DFT results

Q: What does r²SCAN+rVV10 give for Se3TeZn4 (R3m) (at 300 kelvin)?
A: The phonon frequency below which 50% of the heat is carried is 40 cm^-1 and the phonon frequency below which 90% of the heat is carried is 91 cm^-1.

Task: estimate the DFT (r2SCAN) result for Ga2S2Se2Zn (C2) (at 300 kelvin).
Answer: phonon frequency below which 50% of the heat is carried 45 cm^-1 and phonon frequency below which 90% of the heat is carried 78 cm^-1

Task: estimate the DFT (r2SCAN) result for Hf2Te (C2/m) (at 600 K).
Answer: phonon frequency below which 50% of the heat is carried 36 cm^-1 and phonon frequency below which 90% of the heat is carried 100 cm^-1

Task: estimate the DFT (r2SCAN) result for δ′-dititanium nitride (at 300 kelvin).
Answer: phonon frequency below which 50% of the heat is carried 110 cm^-1 and phonon frequency below which 90% of the heat is carried 215 cm^-1

Q: What does DFT (r2SCAN) give for Ba2YOsO6 (Fm-3m) (at 600 K)?
A: The phonon frequency below which 50% of the heat is carried is 81 cm^-1 and the phonon frequency below which 90% of the heat is carried is 239 cm^-1.

Q: What does r²SCAN+rVV10 give for Ba3S5Si (Pnma) (at 600 kelvin)?
A: The phonon frequency below which 50% of the heat is carried is 33 cm^-1 and the phonon frequency below which 90% of the heat is carried is 87 cm^-1.

Task: estimate the DFT (r2SCAN) result for scheelite calcium tungsten oxide (at 600 kelvin).
Answer: phonon frequency below which 50% of the heat is carried 61 cm^-1 and phonon frequency below which 90% of the heat is carried 335 cm^-1

Task: estimate the DFT (r2SCAN) result for Ca2F2O2 (C2/m) (at 300 kelvin).
Answer: phonon frequency below which 50% of the heat is carried 117 cm^-1 and phonon frequency below which 90% of the heat is carried 253 cm^-1

Q: What does DFT (r2SCAN) give for aluminum orthovanadate (C2/m) (at 600 kelvin)?
A: The phonon frequency below which 50% of the heat is carried is 98 cm^-1 and the phonon frequency below which 90% of the heat is carried is 387 cm^-1.

Q: What does r²SCAN+U give for La2MnTiO6 (P21/c) (at 300 K)?
A: The phonon frequency below which 50% of the heat is carried is 52 cm^-1 and the phonon frequency below which 90% of the heat is carried is 171 cm^-1.

Q: What does DFT (r2SCAN) give for magnesium metatitanate (P-1) (at 300 kelvin)?
A: The phonon frequency below which 50% of the heat is carried is 70 cm^-1 and the phonon frequency below which 90% of the heat is carried is 201 cm^-1.

Q: What does DFT (r2SCAN) give for magnesium fluoride (Pa-3) (at 300 kelvin)?
A: The phonon frequency below which 50% of the heat is carried is 136 cm^-1 and the phonon frequency below which 90% of the heat is carried is 345 cm^-1.

Q: What does r²SCAN+U give for AuCuNiO4 (Imma) (at 600 kelvin)?
A: The phonon frequency below which 50% of the heat is carried is 53 cm^-1 and the phonon frequency below which 90% of the heat is carried is 155 cm^-1.

Q: What does DFT (r2SCAN) give for lacroixite (AlFNaO4P) (at 600 kelvin)?
A: The phonon frequency below which 50% of the heat is carried is 147 cm^-1 and the phonon frequency below which 90% of the heat is carried is 483 cm^-1.

Q: What does DFT (r2SCAN) give for Gd2HfO5 (Cmcm) (at 300 kelvin)?
A: The phonon frequency below which 50% of the heat is carried is 55 cm^-1 and the phonon frequency below which 90% of the heat is carried is 165 cm^-1.

Task: estimate the r²SCAN+rVV10 result for Ba3CaS4 (Cmmm) (at 300 kelvin).
Answer: phonon frequency below which 50% of the heat is carried 37 cm^-1 and phonon frequency below which 90% of the heat is carried 96 cm^-1